Calculations on AsHfPZr (P6₃mc) with r2SCAN yield a 5d-projected local density of states at the Fermi level per eV per hafnium atom of 0.39, a 4d-projected local density of states at the Fermi level per eV per zirconium atom of 0.49, a 4s-projected local density of states at the Fermi level per eV per arsenic atom of 0.005, a 4p-projected local density of states at the Fermi level per eV per arsenic atom of 0.041 and a 3p-projected local density of states at the Fermi level per eV per phosphorus atom of 0.030.
Calculations on LaPd2Bi (P63/mmc) with r2SCAN yield a 5d-projected local density of states at the Fermi level per eV per lanthanum atom of 0.52, a 4f-projected local density of states at the Fermi level per eV per lanthanum atom of 0.057, a 4d-projected local density of states at the Fermi level per eV per palladium atom of 0.21, a 6s-projected local density of states at the Fermi level per eV per bismuth atom of 0.027 and a 6p-projected local density of states at the Fermi level per eV per bismuth atom of 0.44.